Calculated properties

Formula, Space group, Theory, Remark, Result
Ta₃WO₈, I4/mmm, HSE06, -, cell volume V 241.6 Å³; number of atoms in the cell 24
CoCu, P3m1, PBE, -, cell volume V (Z = 4) 92.02 Å³
MnCo2Rh, F-43m, r2SCAN, -, cell volume V (16 atoms) 202.4 Å³
SrCaAl₂Si₂N₆, P1, rev-vdW-DF2, -, cell volume V 145.2 Å³; number of formula units Z 1
Ga₄SnSiO₁₀, Amm2, SevenNet-0+D3(BJ) (machine-learned potential), -, cell volume V (32 atoms) 358.1 Å³; volume per atom 11.19 Å³
KMg₂Zn₂As₃, R-3m, r2SCAN+rVV10, -, "cell volume V (hexagonal axes, Z = 3) 552.2 Å³; volume per atom 23.01 Å³"
gold (Au), -, PW91, -, cell volume V 72.90 Å³; number of atoms in the cell 4; volume per atom 18.22 Å³
In₃Al₂N₄As, R3m, PBEsol, -, cell volume V (hexagonal axes) 466.7 Å³; number of atoms in the cell 30
beryllium hexaaluminate (BeAl₆O₁₀), P2₁/c, r2SCAN+D3, -, cell volume V 1167 Å³; number of atoms in the cell 136; volume per atom 8.580 Å³
cubic potassium hexabromostannate(IV), Fm-3m, SevenNet-0 (machine-learned potential), -, cell volume V (36 atoms) 1265 Å³; volume per atom 35.15 Å³
CoNi₂Cu, P4/mmm, PBEsol, -, cell volume V 42.36 Å³; number of formula units Z 1; volume per atom 10.59 Å³
KIBr2, Pa-3, r2SCAN, -, cell volume V 610.4 Å³; number of atoms in the cell 16
AlGaO₃, C2/c, PBEsol, -, cell volume V (40 atoms) 393.8 Å³
SrCaPtAu, F-43m, LAK, -, cell volume V 412.3 Å³; number of formula units Z 4; volume per atom 25.77 Å³
Fe3CoPd4, P4/mmm, EAM (force field), -, cell volume V 106.5 Å³; number of formula units Z 1; volume per atom 13.31 Å³
In₂Ga₂AlP₅, I-4m2, r2SCAN+rVV10, -, cell volume V 443.8 Å³; number of formula units Z 2
Ti₃C₂Sb, P6₃/mmc, r2SCAN, -, cell volume V 159.0 Å³; number of atoms in the cell 12
fcc cobalt metal, -, LDA, -, cell volume V (4 atoms) 40.05 Å³
fluorite-type Al₂Cu, -, PET-OMat-S (machine-learned potential), -, cell volume V 192.3 Å³; number of formula units Z 4; volume per atom 16.02 Å³
LiGa2Ge, P4/mmm, PET-OMat-S (machine-learned potential), -, cell volume V (Z = 1) 69.03 Å³
discandium carbide (Sc₂C), P-3m1, r2SCAN, -, cell volume V (3 atoms) 54.37 Å³
C₄H₉N₅, C2/c, HSE06+D3, -, cell volume V (144 atoms) 1229 Å³; volume per atom 8.534 Å³
MgInBr₃, R-3, r2SCAN+rVV10, -, cell volume V (hexagonal axes) 945.3 Å³; number of atoms in the cell 30
LaYFe₄B₄, P4/mmm, r2SCAN, -, cell volume V (Z = 1) 128.6 Å³
WMo2C3, Amm2, PET-OMat-S (machine-learned potential), -, cell volume V 125.5 Å³; number of atoms in the cell 12
Si₃As₂O₉, P-62c, r2SCAN, -, cell volume V 443.2 Å³; number of atoms in the cell 28
orthorhombic lanthanum indium oxide, Pnma, r2SCAN, -, cell volume V 281.6 Å³; number of formula units Z 4
tetragonal SiS2, I-42d, r2SCAN, -, cell volume V 268.3 Å³; number of formula units Z 4
RbVBr₆, F-43m, rSCAN, -, cell volume V (Z = 4) 1117 Å³
CdMnTe2, P3m1, MACE-MPA-0 (machine-learned potential), not the ground state, cell volume V 140.2 Å³; number of atoms in the cell 4; volume per atom 35.04 Å³
MoP, P-6m2, PET-MAD-S 1.6 (machine-learned potential), -, cell volume V 28.84 Å³; number of atoms in the cell 2
CaIrO3-type magnesium metagermanate, -, WC, -, cell volume V (20 atoms) 187.9 Å³; volume per atom 9.394 Å³